First-principles data

Cs3Y2I9 in P63/mmc was studied in r2SCAN+rVV10, where its electron effective mass equals 0.91 electron masses. LiNiCoF₆ in No. 102 was studied in r2SCAN+U, where its bulk modulus equals 91 GPa. Within r2SCAN+rVV10 with HSE06 band edges, Sb on Ge's site in Ba2GeTe2Se2 in P21/m (in the growth that favours it most) is found to have a formation energy with Fermi level at valence band top (charge +1) of 0.30 eV, a formation energy with Fermi level at valence band top (charge 0) of 0.79 eV and a formation energy with Fermi level at valence band top (charge -1) of 1.59 eV. Within r2SCAN meta-GGA, GdP₅ in No. 11 is found to have a Curie Weiss temperature of -8.0 K. Within r2SCAN meta-GGA, Se substituting for As adjacent to an As-on-Ga antisite defect in zinc-blende gallium arsenide in No. 216 (remark: at or just beyond a band edge in HSE06) is found to have a transition level above valence band (+1/-1) of 1.19 eV. ZrTi₂NiPd₃As₄ in No. 6 was studied in r2SCAN meta-GGA, where its shear modulus equals 55.1 GPa, its Young's modulus equals 146 GPa, its Poisson ratio equals 0.32, its density equals 7.84 g/cm³, its hydrostatic bulk modulus equals 137 GPa and its universal anisotropy index equals 0.22. Ba2Pd4InGa3 in P-4m2 was studied in r2SCAN meta-GGA, where its interband ε2 (0.5 eV) equals 75, its interband ε2 (0.75 eV) equals 49, its interband ε2 (1 eV) equals 32, its interband ε2 (1.25 eV) equals 24, its interband ε2 (1.5 eV) equals 24 and its interband ε2 (2 eV) equals 10. BaLuCo4O7 in Pna21 was studied in r2SCAN+U shifted to the HSE06 gap, where its refractive index at long wavelengths equals 2.11, its electronic permittivity equals 4.44, its refractive index at 589 nm equals 2.26, its birefringence at long wavelengths equals 0.041, its birefringence at 589 nm equals 0.162 and its onset of direct absorption at 1 per μm equals 1.97 eV. Within r2SCAN+rVV10 with HSE06 band edges, interstitial H in CsTbZnSe3 in Cmcm is found to have a zero phonon line (electron capture at charge 0) of 1.74 eV, a relaxation energy (electron capture at charge 0) of 1.48 eV, a mean phonon energy (electron capture at charge 0) of 47 meV and a classical barrier to nonradiative capture (electron capture at charge 0) of 0.01 eV. Within r2SCAN meta-GGA, Ca2Pd3AuSi4 in P-4m2 is found to have a shear modulus of 45.3 GPa, a Young's modulus of 120 GPa, a Poisson ratio of 0.32, a density of 6.64 g/cm³, a hydrostatic bulk modulus of 112 GPa and a universal anisotropy index of 0.33. Within HSE06 hybrid DFT, interstitial O in amorphous HfO2 (remark: this method missed its lab check; a learned potential made the glass) is found to have a standard deviation over sites of the vertical level above valence band (charge +1 to 0) of 0.51 eV, a standard deviation over sites of the vertical level above valence band (charge -1 to -2) of 0.29 eV and a standard deviation over sites of the vertical level above valence band (charge -2 to -1) of 0.12 eV. Sr₃TaAs₃O in No. 62 (temperature: 300) was studied in DFT (PBEsol), where its lattice thermal conductivity along c at 300 K by the Boltzmann equation in PBEsol equals 1.70 W/(m K). ZrGe₂ (zirconium digermanide) in No. 70 was studied in r2SCAN meta-GGA, where its permittivity at 633 nm (ε1) equals 2.7 and its permittivity at 633 nm (ε2) equals 24. ordered Mo₀.₇₅W₀.₂₅O₃ in No. 8 (under an applied pressure of 2 GPa) was studied in DFT (PBEsol), where its lowest optical phonon at the zone centre (negative if imaginary) equals -65.00 cm⁻¹. Within r2SCAN meta-GGA, Sc₄ZrRh₅ in No. 123 is found to have a shear modulus of 41.9 GPa, a Young's modulus of 115 GPa, a Poisson ratio of 0.37, a density of 7.76 g/cm³, a hydrostatic bulk modulus of 146 GPa and a universal anisotropy index of 0.88. YBiO2F2 in P-4m2 was studied in r2SCAN shifted to the HSE06 gap, where its onset of direct absorption at 1 per μm equals 4.42 eV, its calculated onset above band gap equals 1.19 eV, its onset of direct absorption at 10 per μm equals 5.07 eV, its direct absorption at 589 nm equals 0.00 per μm and its efficiency of an ideal solar cell 0.5 μm thick by direct absorption equals 0.0 %. MgRu₂Ge in No. 63 was studied in r2SCAN meta-GGA, where its field gradient Vzz (Mg) equals -0.97 ×10²¹ V/m², its field gradient's asymmetry (Mg) equals 0.84, its quadrupole coupling size (Mg) equals 4.66 MHz, its highest NQR line (Mg) equals 1.27 MHz, its field gradient Vzz (Ru) equals 1.65 ×10²¹ V/m² and its field gradient's asymmetry (Ru) equals 0.66. Nb substituting for Zr in ZrS₂ (zirconium disulfide) in No. 186 was studied in HSE06 hybrid DFT, where its transition level above valence band (+1/0) equals 0.97 eV, its transition level below conduction band (+1/0) equals 0.81 eV, its transition level above valence band (0/-1) equals 1.54 eV and its transition level below conduction band (0/-1) equals 0.25 eV. Within HSE06 hybrid DFT, the (10-11) surface of YSc3(BO3)4 in R32 (ending in O over O and B, from the bulk band edges) is found to have a surface ionization energy of 8.23 eV. Within r2SCAN meta-GGA, AgCuAl₂Se₄ in No. 121 is found to have a formation energy of -0.71 eV per atom. ZrPtAl in No. 190 was studied in r2SCAN meta-GGA, where its phonon energy below which half of the resistivity at 77 K lies equals 11 meV. Within r2SCAN meta-GGA, Y₃CP in No. 12 is found to have a calculated band gap of 0.00 eV. VCo₃Se₄ in No. 215 was studied in PET-OMat-S (machine-learned potential), where its volume equals 19.8 Å³ per atom. Within HSE06 + SOC, the junction between In₀.₅Ga₀.₅P and In₀.₄₃₇₅Ga₀.₅₆₂₅P grown on GaAs(001) is found to have an electron barrier from the first layer into the second of 0.0208 eV, a hole barrier from the first layer into the second of -0.00598 eV, a calculated first layer's gap of 1.94 eV and a calculated second layer's gap of 1.95 eV.